Simulation summary

DFT (r2SCAN) predicts that ditantalum pentoxide (Ta2O5) (Pbam) has an electron Frohlich coupling of 2.39, an electron polaron binding of 204 meV, an electron polaron mass of 1.4 m_e, a hole Frohlich coupling of 6.34 and a mean longitudinal polar phonon of 82 meV.

DFT (r2SCAN) gives Pr3Si6N11 (P4bm) an electron Frohlich coupling of 1.63, an electron polaron binding of 116 meV, an electron polaron mass of 1.2 m_e, a hole Frohlich coupling of 2.19, a hole polaron binding of 156 meV and a hole polaron mass of 2.3 m_e.

r²SCAN+rVV10 and r²SCAN gives InGa2As3 (Cc) an electron Frohlich coupling of 0.055, an electron polaron binding of 1.8 meV, an electron polaron mass of 0.040 m_e, a hole Frohlich coupling of 0.171, a hole polaron binding of 5.5 meV and a mean longitudinal polar phonon of 32 meV.

DFT (r2SCAN) predicts that Ca11(CN2)2N6 (P4_2/mnm) has an electron Frohlich coupling of 1.68, an electron polaron binding of 89 meV, an electron polaron mass of 0.75 m_e and a mean longitudinal polar phonon of 52 meV.